Simulation summary

Task: estimate the r²SCAN result for trigonal EuLu2Se3 (#164).
Answer: formation energy relative to the convex hull 18 meV/atom, cohesive energy 5.04 eV/atom, electronic DOS g(EF) 0.36 per eV per atom, bare linear specific-heat coefficient γb 5.04 mJ/(mol K²) and density 8.56 g/cm3

Q: What does PBEsol+DMFT give for 1T-VS2 (under an applied pressure of 3 GPa)?
A: The γ is 6.840 mJ/(mol K²).

Q: What does PBEsol+DMFT give for monoclinic Ti5N (#15)?
A: The γ is 11.862 mJ/(mol K²).

Task: estimate the r²SCAN result for cubic ZrCoPdAl (#216).
Answer: formation energy relative to the convex hull 33 meV/atom, cohesive energy 5.18 eV/atom, electronic DOS g(EF) 0.35 per eV per atom, bare linear specific-heat coefficient γb 3.32 mJ/(mol K²) and density 7.56 g/cm3

Q: What does r²SCAN give for cubic Ti3Ge (#221)?
A: The formation energy relative to the convex hull is 89 meV/atom, the cohesive energy is 4.90 eV/atom, the electronic DOS g(EF) is 0.84 per eV per atom, the bare linear specific-heat coefficient γb is 7.92 mJ/(mol K²) and the density is 5.62 g/cm3.

Task: estimate the r²SCAN+rVV10 result for rhombohedral Y8GeTe4Se3 (#166).
Answer: formation energy relative to the convex hull 13 meV/atom, cohesive energy 5.30 eV/atom, electronic DOS g(EF) 0.40 per eV per atom, bare linear specific-heat coefficient γb 15.2 mJ/(mol K²), density 5.99 g/cm3 and formation enthalpy with spin-orbit coupling -1.740 eV/atom

Task: estimate the r²SCAN result for monoclinic AlVO4 (#12).
Answer: Cv(50 K) 6.0 J/(mol K), Cv(100 K) 29.4 J/(mol K), Cv(200 K) 74.4 J/(mol K), Cv(298 K) 101.4 J/(mol K), Cv(600 K) 133.2 J/(mol K) and Cv(1000 K) 143.4 J/(mol K)

Task: estimate the r²SCAN result for tetragonal Mn2TaGa (#123).
Answer: formation energy relative to the convex hull 62 meV/atom, cohesive energy 4.47 eV/atom, electronic DOS g(EF) 0.58 per eV per atom, bare linear specific-heat coefficient γb 5.52 mJ/(mol K²), density 10.16 g/cm3 and formation enthalpy with spin-orbit coupling -0.159 eV/atom